Compound; Space group; Theory; Volume of the unit cell [Å³]; Number of atoms in the cell; Volume per atom [Å³]
CaNbRh2; P4/mmm; r2SCAN; 73.56; 4; 18.39